crystal, space group, theory, remark, result
Nb₉Te₈, #1, DFT-r2SCAN, -, E_above_hull 0.0 meV per atom; E_coh per atom 4.96 eV/atom; total DOS at the Fermi energy 0.50 per eV per atom; Sommerfeld constant without mass enhancement 19.9 mJ/(mol K²); mass density 7.48 g/cc; energy of formation including the spin-orbit interaction -0.480 eV/atom
VY₆O₁₂, #148, DFT-r2SCAN, -, E_above_hull 99 meV per atom; E_coh per atom 6.83 eV/atom; total DOS at the Fermi energy 0.45 per eV per atom; Sommerfeld constant without mass enhancement 20.1 mJ/(mol K²); mass density 5.17 g/cc
MnH₂, #139, PBEsol+DMFT, not the ground state, Sommerfeld constant 32.55 mJ/(mol K²)
Sc₃BiS₆, #11, DFT-r2SCAN, -, lattice vibrational entropy at 50 K 29 J/(mol K); lattice vibrational entropy at 100 K 89 J/(mol K); lattice vibrational entropy at 200 K 207 J/(mol K); lattice vibrational entropy at 298 K 294 J/(mol K); lattice vibrational entropy at 600 K 460 J/(mol K); lattice vibrational entropy at 1000 K 586 J/(mol K)
Pd₂SrP₄, #139, PBEsol+DMFT, -, Sommerfeld constant 2.569 mJ/(mol K²)
Se₃₉S₃₁Ge₂₃As₇ glass, -, r2SCAN+rVV10, a learned potential made the glass, S_vib at room temperature 4.37 k_B per atom; E_ZPE 34.4 meV per atom
orthorhombic TiLa₂O₅, -, "self-consistent phonons (a learned potential corrected by r2SCAN, on DFT's structure as the potential relaxed it when warm)", -, "dynamical stabilization temperature (SCPH, r2SCAN-corrected potential) 0.0 K; lattice anharmonicity σ at room temperature (SCPH with an r²SCAN-corrected force field, zero-point effects omitted) 0.23; static frequency of the softest cell-doubling mode at room temperature (SCPH, r2SCAN-corrected potential) 41 cm⁻¹; lowest static optical phonon frequency at Γ (SCPH, r²SCAN-corrected potential, 300 K) 52 cm⁻¹; lowest static phonon frequency in the supercell at room temperature (SCPH, r2SCAN-corrected potential) 41 cm⁻¹; S_vib (300 K, SCPH, r2SCAN-corrected MLIP) 175.2 J/(mol K)"
BaNiIrGa, R3m, DFT-r2SCAN, -, E_above_hull 66 meV per atom; E_coh per atom 4.53 eV/atom; total DOS at the Fermi energy 0.67 per eV per atom; Sommerfeld constant without mass enhancement 6.28 mJ/(mol K²); mass density 8.54 g/cc; energy of formation including the spin-orbit interaction -0.364 eV/atom
Ta2CoB2, P4/mbm, "r2SCAN, harmonic, at constant volume", -, lattice specific heat at 298 K in the harmonic approximation (r2SCAN) 97.0 J/(mol K)
TiSe₂, #62, PBEsol+DMFT, -, Sommerfeld constant 0.537 mJ/(mol K²)
Mo3B, Cmcm, DFT-r2SCAN, -, E_above_hull 79 meV per atom; E_coh per atom 5.95 eV/atom; total DOS at the Fermi energy 0.63 per eV per atom; Sommerfeld constant without mass enhancement 5.92 mJ/(mol K²); mass density 9.43 g/cc
Ni2CoSn, F-43m, PBEsol+DMFT, -, Sommerfeld constant 10.436 mJ/(mol K²)
Bi₂In₂Ca, #194, r2SCAN+rVV10, -, E_above_hull 3 meV per atom; E_coh per atom 2.94 eV/atom; total DOS at the Fermi energy 0.05 per eV per atom; Sommerfeld constant without mass enhancement 0.60 mJ/(mol K²); mass density 6.77 g/cc; energy of formation including the spin-orbit interaction -0.402 eV/atom
ScCu₂YTe₄, #10, r2SCAN+rVV10, -, C_V at 50 K 88.8 J/(mol K); C_V at 100 K 152.8 J/(mol K); C_V at 200 K 185.6 J/(mol K); C_V at 298 K 192.8 J/(mol K); C_V at 600 K 197.6 J/(mol K); C_V at 1000 K 199.2 J/(mol K)
IrMnSrAs₂, #119, DFT-r2SCAN, -, E_above_hull 98 meV per atom; E_coh per atom 4.33 eV/atom; total DOS at the Fermi energy 0.44 per eV per atom; Sommerfeld constant without mass enhancement 5.20 mJ/(mol K²); mass density 7.98 g/cc; energy of formation including the spin-orbit interaction -0.749 eV/atom
Ni12GeSb3, P4/mmm, DFT-r2SCAN, -, E_above_hull 35 meV per atom; E_coh per atom 4.33 eV/atom; total DOS at the Fermi energy 0.77 per eV per atom; Sommerfeld constant without mass enhancement 29.1 mJ/(mol K²); mass density 9.73 g/cc; energy of formation including the spin-orbit interaction -0.119 eV/atom